Compound  Space group  Functional  Result
In4AlAs5  Imm2  PET-MAD-S 1.6 (machine-learned potential)  conventional cell volume 544.0 Å³; number of atoms in the cell 20
Ag2SnSeS2  Cmc21, no. 36  HSE06+D3  unit cell volume 590.2 Å³; number of formula units Z 4
TiNiSi-type LaPtSn  Pnma, no. 62  r2SCAN+rVV10  cell volume 286.0 Å³; number of formula units Z 4
Hg2SeTe  R3m  GGA-PBE  cell volume V (hexagonal axes) 405.7 Å³; number of formula units Z 3
Al2SbTe  P-3m1, no. 164  r2SCAN+rVV10  unit cell volume 244.2 Å³; number of atoms in the cell 8
Ca3ZnV4(PO4)8  C2/m, no. 12  r2SCAN+U  cell volume 1122 Å³; number of atoms in the cell 96; volume per atom 11.69 Å³
SnWO5  Pmn21  GGA-PBE  cell volume V (14 atoms) 203.0 Å³; volume per atom 14.50 Å³
Ni3In2Sb  P-3m1, no. 164  r²SCAN  unit cell volume 616.3 Å³; number of formula units Z 6; volume per atom 17.12 Å³
hcp Ti  -  MEAM (force field)  volume of the conventional unit cell (2 atoms) 35.22 Å³
Ag3CoF6  C2/m, no. 12  r2SCAN+U  conventional cell volume (20 atoms) 304.0 Å³
Pb2SiSe4  P21/c, no. 14  GFN1-xTB (tight binding)  unit cell volume 710.5 Å³; number of formula units Z 4; volume per atom 25.37 Å³
Mn5Al8  I4/m  r²SCAN  volume of the unit cell (Z = 2) 365.0 Å³
Mo4CoPtNi2  P4/mmm, no. 123  PET-OMat-S (machine-learned potential)  unit cell volume (8 atoms) 109.3 Å³
α-Mg3Bi2  -  GGA-PBEsol  unit cell volume (5 atoms) 137.7 Å³; volume per atom 27.54 Å³
YZn2MoO6  P1  r²SCAN  unit cell volume (Z = 8) 971.2 Å³
KRbLaYTe3S  Pm, no. 6  LDA  unit cell volume 268.2 Å³; number of atoms in the cell 8
ordered Si0.75Sn0.25  Pm-3m, no. 221  LDA  cell volume (4 atoms) 70.89 Å³
CaLa4Se5  I4/m  r2SCAN+rVV10  unit-cell volume (Z = 2) 553.0 Å³
VPO4  Pmn21, no. 31  r2SCAN+rVV10  unit-cell volume (12 atoms) 122.5 Å³; volume per atom 10.21 Å³
delta-AuSn  -  r2SCAN+D3(BJ)  unit cell volume 89.80 Å³; number of formula units Z 2
Ta8GeTe  P4/nmm, no. 129  GGA-PBE  unit cell volume 384.2 Å³; number of atoms in the cell 20
CsLuO2  P63/mmc, no. 194  r²SCAN  unit cell volume (Z = 2) 142.2 Å³; volume per atom 17.78 Å³
RbMoTeO6  P312  MACE-MPA-0 (machine-learned potential)  unit cell volume 162.8 Å³; number of formula units Z 1
hexagonal Ni3Sn  -  LDA  conventional cell volume (Z = 2) 96.32 Å³
RhSn2  Cmce, no. 64  GGA-PBEsol  unit cell volume 484.6 Å³; number of formula units Z 8; volume per atom 20.19 Å³
ScMnNiRh  Pmmm  SevenNet-0 (machine-learned potential)  conventional cell volume 59.95 Å³; number of atoms in the cell 4; volume per atom 14.99 Å³
CaTiN2  I-42d, no. 122  GGA-PBEsol  conventional cell volume 224.2 Å³; number of formula units Z 4
LaCdInGaAl4  P4mm  WC  cell volume (Z = 1) 174.1 Å³
V2ReCuAs2  Imma  HSE06  conventional cell volume (24 atoms) 342.2 Å³
TiSe3  P21/m, no. 11  r2SCAN+rVV10  unit cell volume 174.4 Å³; number of formula units Z 2
defect stannite HgIn2Te4  -  B3LYP  volume of the conventional unit cell (Z = 2) 542.9 Å³
AgCuHgSnSe4  I-4, no. 82  r²SCAN  unit cell volume 421.5 Å³; number of atoms in the cell 16